TlNiIO$_{6}$ (P312); r2SCAN; mean Tl Bader volume: 15.9 Å3; mean Ni Bader volume: 8.4 Å3; mean I Bader volume: 8.7 Å3; mean O Bader volume: 12.7 Å3
Ca$_{4}$Au$_{5}$Si$_{2}$ (P2/m); r2SCAN; absorptive part of the interband relative permittivity at 0.5 eV: 57; absorptive part of the interband relative permittivity at 0.75 eV: 37; absorptive part of the interband relative permittivity at 1 eV: 27; absorptive part of the interband relative permittivity at 1.25 eV: 27; absorptive part of the interband relative permittivity at 1.5 eV: 27; absorptive part of the interband relative permittivity at 2 eV: 10
Mg$_{2}$MnHfO$_{6}$ (R3), at 300 K; r2SCAN+U; frequency ω at which the normalized cumulative κ$_{L}$ of 100 nm grains reaches 50%: 89 1/cm; frequency ω at which the normalized cumulative κ$_{L}$ of 100 nm grains reaches 90%: 308 1/cm
In$_{9}$SnTe$_{6}$ (I4/m); r2SCAN+rVV10; mean imaginary part of the interband dielectric function from 800 to 2500 nm: 21
Y5SbTe4 (I4/mmm); r2SCAN+rVV10; shear modulus G: 27.8 GPa; modulus of elasticity in tension: 73.1 GPa; ν: 0.31; mass density: 6.13 g/cm³; bulk modulus B: 63.1 GPa; universal elastic anisotropy index: 2.0
V$_{3}$MnGa (C2/m); r2SCAN; size of the Ga NMR quadrupolar coupling C$_{Q}$: 18.3 MHz; maximum gallium nuclear quadrupole resonance (NQR) frequency: 9.59 MHz
monoclinic Li$_{2}$SnO$_{3}$ (C2/c); r2SCAN; single-axis rms displacement u$_{rms}$ (Li, 0 K): 0.099 angstrom; single-axis rms displacement u$_{rms}$ (Sn, 0 K): 0.031 angstrom; single-axis rms displacement u$_{rms}$ (O, 0 K): 0.055 angstrom
Hg$_{3}$HfSe$_{2}$Cl$_{6}$ (P-3m1); HSE06; computed smallest direct band-gap energy E$_{g}$,dir: 4.22 eV; computed band gap including spin-orbit coupling: 4.09 eV; computed minimum vertical band gap in the presence of SOC: 4.21 eV
Cu9In4 (P-43m), at 5 GPa; HSE06; computed band-gap energy: 0.00 eV
TiSb (P213), (110) surface; r2SCAN; surface energy per unit area: 1.06 J/m²
Y$_{2}$Pt$_{2}$Ga (Immm); r2SCAN; ρλ along the worst axis: 39.4 ×10⁻¹⁶ Ω m²
Sc$_{3}$Ir$_{2}$Ga$_{4}$ (C2/m); PET-MAD-S 1.6 (machine-learned potential); formation energy: -0.87 eV/atom
Rh3InSnS2 (R-3m); r2SCAN shifted to the HSE06 gap; ordinary index n$_{o}$ at 589 nm (E ⊥ c): 2.69; refractive index for 589 nm light polarised parallel to the c-axis: 3.22
Mo$_{2}$NbTe$_{6}$ (C2/m); optB88-vdW (remark: doubtful: it includes the strain energy of another functional's geometry); formation energy: -0.18 eV/atom
Li$_{2}$V(AsO$_{4}$)(CO$_{3}$) (P2$_{1}$/m); r2SCAN; size of the V NMR quadrupolar coupling C$_{Q}$: 9.93 MHz; maximum vanadium nuclear quadrupole resonance (NQR) frequency: 2.02 MHz; V$_{zz}$ at the C nucleus: 3.12 ×10²¹ V/m²; electric field gradient asymmetry η at the carbon nucleus: 0.31; V$_{zz}$ at the As nucleus: 2.47 ×10²¹ V/m²; electric field gradient asymmetry η at the arsenic nucleus: 0.77
Bi$_{4}$Te$_{5}$S (Cm); r2SCAN with spin–orbit coupling (remark: The undoped crystal's own electrons and holes change the coefficient by 10 μV/K or more up to 10¹⁹ per cm³ at 300 K, up to 10²⁰ at 600 K and up to 10²⁰ at 900 K, and the second set's often at heavier doping and lower temperature too. Those values, of which some even have their sign reversed, hang on the gap, and on giving electrons and holes the same relaxation time. r2SCAN usually makes a gap too narrow. HSE06 gives these bands a gap of 0.04 eV); Seebeck coefficient α (undoped, direction of maximum σ, T = 300 K): -25 μV/K; Seebeck coefficient α (undoped, direction of maximum σ, T = 600 K): -19 μV/K; Seebeck coefficient α (undoped, direction of maximum σ, T = 900 K): -20 μV/K; intrinsic Seebeck coefficient along the second most conductive axis at 300 K: -24 μV/K; intrinsic Seebeck coefficient along the second most conductive axis at 600 K: -31 μV/K; intrinsic Seebeck coefficient along the second most conductive axis at 900 K: -34 μV/K
VNiIr (Cm); r2SCAN; V 3d contribution to N(E$_{F}$) in states per eV per V atom: 1.10; Ni 3d contribution to N(E$_{F}$) in states per eV per Ni atom: 0.52; Ir 5d contribution to N(E$_{F}$) in states per eV per Ir atom: 0.36
Ba$_{3}$As$_{2}$P$_{4}$O$_{16}$ (C2/c); r2SCAN shifted to the HSE06 gap; index of refraction at 3° to the a-axis for a wavelength of 589 nm: 1.70; n (λ = 589 nm, E nearly ⊥ ab): 1.73; index of refraction for b-polarized light (589 nm): 1.73
damiaoite (PtIn$_{2}$), +1.5% shear strain between [110] and [001]; r2SCAN; density of states N(E) averaged over approximately E$_{F}$ ± 0.2 eV: 0.363 states/eV per atom; average band velocity magnitude at E$_{F}$: 11.89 10⁵ m/s; E(ε) − E(0): 0.518 meV per atom; shear stress: 0.475 GPa
tetragonal PbO, Va$_\text{O}$ defect; HSE06 (remark: further charges may be stable); charge-state transition level (2+/0) referenced to the VBM: 1.47 eV; charge-state transition level (2+/0) under the CBM: 0.49 eV
AgFe$_{2}$GaTe$_{4}$ (I-42m); r2SCAN+rVV10; maximum spin moment within an atomic sphere: 3.26 Bohr magnetons; average spin splitting in the highest 1 eV of occupied states: 0.020 eV; mean spin splitting ⟨ΔE$_{s}$⟩ of the empty bands (lowest 1 eV): 0.025 eV; altermagnetic stabilisation energy, min E$_{other}$ − min E$_{AM}$: 8.6 meV per magnetic atom
Mg2OSe (Pmmn), Se on O's site, in the growth that favours it most; r2SCAN with HSE06 band edges; defect formation energy at the valence band maximum (q = +1): 1.64 eV; defect formation energy at the valence band maximum (q = 0): 2.15 eV
Pa-3 RuSe2(100) on Fd-3m ZnGa2O4(100); r2SCAN+rVV10; shortest nearest-neighbour distance across the interface: 2.09 angstrom; dipole-induced potential shift at the interface: -0.520 eV
Ce$_{2}$Ir$_{5}$B$_{2}$ (R-3m); r2SCAN; ρλ along the worst axis: 40.5 ×10⁻¹⁶ Ω m²; degree of transport spin polarisation: -57 %
CsNiS (C2/m); r2SCAN+rVV10; size of the Ni NMR quadrupolar coupling C$_{Q}$: 23.8 MHz; maximum nickel nuclear quadrupole resonance (NQR) frequency: 13.4 MHz; V$_{zz}$ at the S nucleus: -7.10 ×10²¹ V/m²; electric field gradient asymmetry η at the sulfur nucleus: 0.16; size of the S NMR quadrupolar coupling C$_{Q}$: 11.9 MHz; maximum sulfur nuclear quadrupole resonance (NQR) frequency: 5.98 MHz
YBi$_{2}$Cu$_{2}$O$_{4}$Se$_{2}$ (I4/mmm), (105) surface plane, outermost layer O, subsurface Cu, O and Se; r2SCAN; Δz of surface O (positive away from the slab center): -0.28 angstrom
La$_{2}$RuAu (P4/mmm); r2SCAN; reflectance at 450 nm: 53 %; reflectance at 550 nm: 55 %; reflectance at 633 nm: 53 %; reflectance at 650 nm: 53 %
ThPd$_{2}$Ge$_{2}$ (I4/mmm); r2SCAN; rms Fermi velocity: 0.66 ×10⁶ m/s; electron–phonon coupling-weighted log-average phonon energy ħω_log: 10 meV; Allen–Dynes root-mean-square phonon frequency ω$_{2}$: 13 meV; product λ⟨ω²⟩ of electron-phonon coupling strength and mean-square phonon energy: 84 meV²; λ-weighted median phonon energy: 9.0 meV; highest phonon energy ħω_max: 32 meV
Sr$_{2}$Pt$_{3}$SnGe$_{4}$ (P-4m2); r2SCAN; reflectance at 450 nm: 45 %; reflectance at 550 nm: 54 %; reflectance at 633 nm: 54 %; reflectance at 650 nm: 55 %
zinc-blende ZnS, F interstitial migration, singly negative; RPA+ on HSE06's orbitals (remark: this method missed its lab check); ΔE$_{m}$ for three-dimensional migration: 1.34 eV
Ti2FeCu (Fm-3m); r2SCAN; avg. spin mag. moment per Fe integration sphere: 1.75 Bohr magnetons
Al(111) on a B-terminated NbB$_{2}$(0001) substrate; r2SCAN+rVV10; separation work: 2.67 J/m²; metal–substrate work of adhesion W$_{a}$ (not exceeding 2σ_metal): 2.06 J/m²; equilibrium wetting angle θ$_{eq}$: 0 degrees; film–substrate separation: 2.02 angstrom